DFT-r2SCAN run on AlCrW₂ in No. 71 finished: formation energy = -0.01 eV per atom
r²SCAN+rVV10 run on gallium(III) antimonide (GaSb) in No. 139 finished: formation energy = 0.07 eV per atom [expt.: GaSb (F-43m): formation enthalpy = -0.217 eV/atom (298 K)]
r²SCAN+U+rVV10 run on TaTiF₇ in No. 69 finished: formation energy = -3.41 eV per atom
PBE0 run on chalcopyrite silver gallium diselenide finished: formation energy = -0.59 eV per atom [expt.: formation enthalpy = -239.4 kJ/mol (298 K, EMF)]